First-principles data

Bi2CuF12 (space group P-1) by r2SCAN+rVV10 shifted to the HSE06 gap → refractive index n (λ → ∞) 1.72, high-frequency relative permittivity 2.95, index of refraction at 589 nm 1.79, optical anisotropy Δn in the long-wavelength limit 0.145, birefringence at a wavelength of 589 nm 0.239, Abbe number (νd) 8.6
NbRuSi2 (space group Immm) by r2SCAN meta-GGA → magnetic moment 0.00 μ_B/atom
TaNb4Ga3 (space group I4/mcm) by r2SCAN meta-GGA → bulk modulus K 179 GPa
Hf4Mn (space group I4/m), on the lattice of Ta4Mn by r2SCAN meta-GGA → average distance from each atom to its closest neighbor 2.609 Å, average distance from the Hf site to its 14 nearest neighbors 2.989 Å